Simulation summary

Ti2ZrMoSe8 (No. 12), (100) in-plane biaxial strain of +3%
functional: r2SCAN+rVV10
average DOS within approximately ±0.4 eV of the Fermi level: 0.316 states/eV per atom
spin polarization P close to the Fermi level: 63.07 %
highest spin magnetic moment among all atomic sites: 1.716 μ_B
total energy per atom referenced to zero strain: 14.90 meV per atom
average in-plane stress (tensile positive): 3.290 GPa

TiSn9O20 (No. 12)
functional: r2SCAN
highest LO frequency of the IR-active modes: 755 cm⁻¹